DFT results

Within HSE06 hybrid DFT, interstitial F next to interstitial H in alpha-quartz SiO2 [P3221] (remark: F_i(+1) can rearrange into a lower defect; F_i can rearrange into a lower defect) is found to have a binding energy (positive if they attract) (Fermi level at the valence band's top) of -0.50 eV.
SrMgGe2O6 [C2/c] (at 300 K) was studied in r2SCAN meta-GGA, where its lattice thermal conductivity within one 100 nm grain (a) equals 3.5 W/(m K), its lattice thermal conductivity within one 100 nm grain (b) equals 3.1 W/(m K) and its lattice thermal conductivity within one 100 nm grain (c) equals 4.0 W/(m K).
Within HSE06 hybrid DFT, SrSnP2O8 [C2/c] is found to have a lattice thermal conductivity in its best direction at 300 K by the Boltzmann equation in HSE06 of 3.35 W/(m K).
CuNiGe4 [R-3m] was studied in HISS (remark: doubtful: it relaxed to a cell whose proportions differ from the given one's by over 8%), where its calculated band gap equals 0.00 eV.
Within r2SCAN+rVV10, C5H3BrN2S [P21/c] is found to have a nearest neighbours (H–N) of 1.04 Å, a nearest neighbours (C–H) of 1.08 Å, a nearest neighbours (C–N) of 1.33 Å, a nearest neighbours (C–C) of 1.37 Å, a nearest neighbours (C–S) of 1.73 Å and a nearest neighbours (C–Br) of 1.87 Å.
Within r2SCAN meta-GGA, beta-silver(I) telluride [P21/c] is found to have a nearest neighbours (Ag–Ag) of 2.84 Å and a nearest neighbours (Ag–Te) of 2.87 Å.
Within r2SCAN+rVV10 with HSE06 band edges, a F atom occupying a Te lattice site (F_Te) in Ga2TeSe2 [I41md] is found to have a zero phonon line (hole capture at charge -1) of 1.31 eV, a relaxation energy (hole capture at charge -1) of 0.67 eV, a mean phonon energy (hole capture at charge -1) of 13 meV, a lower bound on the Huang Rhys factor (hole capture at charge -1) of 49.8, a classical barrier to nonradiative capture (hole capture at charge -1) of 0.15 eV and an emission peak if radiative (hole capture at charge -1) of 0.64 eV.
Au3Hf5 [P4/mmm] was studied in r2SCAN meta-GGA, where its elastic constant (C11) equals 214 GPa, its elastic constant (C12) equals 86.6 GPa, its elastic constant (C13) equals 137 GPa, its elastic constant (C33) equals 162 GPa, its elastic constant (C44) equals 74.1 GPa and its elastic constant (C66) equals 50.4 GPa.
Within r2SCAN meta-GGA, a Mg3La contact to SiGe(100) is found to have an interface energy of -0.35 J/m².
Within r2SCAN meta-GGA, PbPd2Tb2 [P4/mbm] is found to have a highest mode slope of 3.0 cm-1/GPa, a highest mode Gruneisen parameter of 1.70, a least Gruneisen parameter of modes from 50 cm-1 of 1.5 and a bulk modulus of 91 GPa.
Al4BN4P [R3m] was studied in vdW-DF3-opt2 (remark: doubtful: it includes the strain energy of another functional's geometry), where its formation energy equals -0.87 eV per atom.
Within r2SCAN+rVV10, Ba2NiCu [R3m] is found to have a bulk modulus of 18 GPa.
Within r2SCAN+rVV10 shifted to the HSE06 gap, BiBa2Na2Sb [P-6m2] is found to have a calculated onset above band gap of 0.54 eV, an onset of direct absorption at 10 per μm of 1.79 eV, a direct absorption at 589 nm of 22 per μm and an efficiency of an ideal solar cell 0.5 μm thick by direct absorption of 14.0 %.
Within r2SCAN + SOC, Fe2NbGa [P4/mmm] is found to have an orbital moments (spins along a, Fe) of 0.044 μB.
Co3CrO8 [Cc] was studied in r2SCAN+U, where its energy above hull equals 200 meV/atom and its density equals 5.13 g/cm³.
NiCo3Rh2Ti2 [Fmmm] was studied in r2SCAN meta-GGA, where its density of states within about 0.2 eV of the Fermi level equals 0.897 states/eV per atom.
Within r2SCAN meta-GGA, Sr2RhSn8 [P4/mmm] is found to have a states at Fermi level with spin-orbit coupling of 0.25 per eV per atom.
CeTlCs2Se4 [P2/m] was studied in r2SCAN+rVV10, where its net magnetic moment equals 0.00 μB per atom.
A N atom occupying an O lattice site (N_O) in NbTaLi2O6 [R3] (9b (0.05 0.7 0.28), allowed μ_i giving the lowest defect E_form) was studied in r2SCAN with HSE06 band edges, where its formation energy with Fermi level at valence band top (charge +3) equals -3.47 eV, its formation energy with Fermi level at valence band top (charge +2) equals -1.58 eV, its formation energy with Fermi level at valence band top (charge 0) equals 2.80 eV and its formation energy with Fermi level at valence band top (charge -1) equals 4.80 eV.
Ni3Cu3Pt2 [Fmmm] was studied in HSEsol (remark: doubtful), where its bulk modulus equals 186 GPa.
Mn6GePo4 [P4/n] was studied in r2SCAN+rVV10, where its shear modulus equals 17 GPa and its Young's modulus equals 42 GPa.
Within DFT (PBEsol), PdZr2Hf [P4/mmm] is found to have an elastic constant C33 of 140.5 GPa, an elastic constant C44 of 76.29 GPa, a Poisson's ratio (Hill average) of 0.325, a longitudinal speed of sound in a polycrystal of 4.447 km/s, a transverse speed of sound in a polycrystal of 2.264 km/s and an elastic Debye temperature of 279.2 K.
Within r2SCAN+rVV10 and r2SCAN, InAgTeSe [I212121] is found to have a largest longitudinal e of 0.19 C/m², a largest longitudinal d of 5.3 pC/N, a largest shear d of 11.8 pC/N, a size of hydrostatic d of 0.0 pC/N, a largest longitudinal g of 49.9 mV m/N and a largest thickness coupling k2 of 0.5 %.
a (110)-oriented In4MgSr5 surface [P4/mmm] (slab thickness = 11.4 Å) was studied in r2SCAN meta-GGA (remark: doubtful), where its density of states within about 0.2 eV of the Fermi level equals 0.622 states/eV per atom.
Within HSE06 hybrid DFT, wurtz-stannite CdCu2SiS4 is found to have a calculated band gap of 2.38 eV. Measurements on it find a band gap of 2.45 eV (wurtz-stannite, 300 K, indirect).
BaZnMoF7 [P21/c] was studied in r2SCAN+U, where its net magnetic moment equals 0.00 μB per atom.
Within r2SCAN+rVV10, CaTe (calcium monotelluride) [F-43m] (at a pressure of 1.5 GPa) is found to have an enthalpy relative to the NiAs type structure of 389.8 meV/atom.
Within r2SCAN+rVV10, a (10-10)-oriented wurtzite magnesium telluride surface (MgTe termination above MgTe, from the bulk band edges) is found to have a surface ionization energy of 6.21 eV.
H2Br4Se2 [P1] was studied in r2SCAN+rVV10, where its calculated least direct gap equals 1.56 eV.
Within r2SCAN+rVV10, Au2AsTe [Cm] is found to have a bulk modulus of 45 GPa.
chalcopyrite-type CuPN2 was studied in Boltzmann equation in r2SCAN+rVV10, where its share of the lattice thermal conductivity that is tunnelling between modes at 300 K by the Boltzmann equation in r2SCAN equals 2.00 %, its ratio of the best direction's lattice thermal conductivity to the worst's at 300 K by the Boltzmann equation in r2SCAN equals 1.26, its lattice thermal conductivity in its worst direction at 300 K by the Boltzmann equation in r2SCAN equals 15.36 W/(m K), its mean width of the phonons, as a share of their frequency, at 300 K by the Boltzmann equation in r2SCAN equals 2.20 % and its mean lattice thermal conductivity at 300 K by the Boltzmann equation in r2SCAN equals 16.68 W/(m K).
Within r2SCAN+rVV10, C8H8Cl2Pt [P21/c] is found to have a formation energy of -0.06 eV per atom.